We ran DFT-r2SCAN on Y5Ca3S8 in #166 and found that its conventional cell volume (hexagonal axes) is 1038 Å³ and its number of formula units Z is 3.

We ran DFT-r2SCAN on FeLa3Si3 in #12 and found that its conventional cell volume is 665.0 Å³ and its number of formula units Z is 4.

We ran r2SCAN+rVV10 on FeCs2Se2 in #72 and found that its conventional cell volume is 689.2 Å³ and its number of atoms in the cell is 20.

We ran DFT-HSE06 on Cd4MgSe2Te3 in #119 and found that its conventional cell volume is 641.3 Å³ and its number of formula units Z is 2.

We ran MACE-MPA-0 (machine-learned potential) on TaW2HfC4 in #12 and found that its conventional cell volume is 176.4 Å³, its number of formula units Z is 2 and its volume per atom is 11.03 Å³.

We ran PET-OMat-S (machine-learned potential) on Cr8Nb in #139 and found that its conventional cell volume (Z = 2) is 222.2 Å³.

We ran DFT (LDA) on beta-BiI in C2/m and found that its conventional cell volume is 613.7 Å³ and its number of atoms in the cell is 16.

When Al3CuYGd2Si2 in #38 is calculated with DFT-r2SCAN, the conventional cell volume is 349.0 Å³ and the number of atoms in the cell is 18.

When chalcopyrite BeSiP2 is calculated with DFT-r2SCAN, the conventional cell volume is 267.1 Å³ and the number of atoms in the cell is 16.

We ran DFT-r2SCAN on Pd2K in #63 and found that its conventional cell volume is 274.4 Å³ and its number of atoms in the cell is 12.

We ran DFT-r2SCAN on tungsten triboride in #12 and found that its conventional cell volume is 145.4 Å³ and its number of formula units Z is 4.

When MoNbTaP3 in #146 is calculated with DFT-PBEsol, the conventional cell volume (hexagonal axes) is 270.8 Å³ and the number of formula units Z is 3.

When AlInP2 in #216 is calculated with DFT-PBEsol, the conventional cell volume is 1460 Å³ and the number of formula units Z is 16.

We ran DFT-PBE on CaSiB2O6 in #87 and found that its conventional cell volume (Z = 4) is 390.4 Å³.

When NbTi3C3N in #38 is calculated with AM05, the conventional cell volume (16 atoms) is 161.3 Å³.

We ran r2SCAN+rVV10 on BeBiCl5 in #14 and found that its conventional cell volume (Z = 4) is 677.3 Å³ and its volume per atom is 24.19 Å³.

When BeF2 in Ia-3d is calculated with r2SCAN0, the conventional cell volume is 830.2 Å³ and the number of atoms in the cell is 72.

When ordered Zr0.2Ti0.8N in #71 is calculated with DFT-PBEsol, the conventional cell volume (20 atoms) is 196.8 Å³ and the volume per atom is 9.841 Å³.

We ran MACE-MPA-0 (machine-learned potential) on ordered Ba0.5Sr1.5MgP2 in #8 and found that its conventional cell volume (20 atoms) is 555.5 Å³.

When Sn3Ge6Si5 in R3m is calculated with DFT-PBEsol, the conventional cell volume (hexagonal axes) is 1010 Å³ and the number of formula units Z is 3.

When ZnScSi in #62 is calculated with DFT-r2SCAN, the conventional cell volume (12 atoms) is 197.9 Å³.

We ran DFT-r2SCAN on CsCu4P2 in Cmmm and found that its conventional cell volume is 270.8 Å³ and its number of atoms in the cell is 14.

We ran DFT-r2SCAN on SnNiTh in #216 and found that its conventional cell volume (12 atoms) is 282.5 Å³.

We ran DFT-r2SCAN on ZnPd6Mg5 in #71 and found that its conventional cell volume is 367.7 Å³, its number of atoms in the cell is 24 and its volume per atom is 15.32 Å³.